* Ag2AsF8 (C2/m): rev-vdW-DF2 average nearest-neighbor distance at the 6-coordinate As site 1.775 Å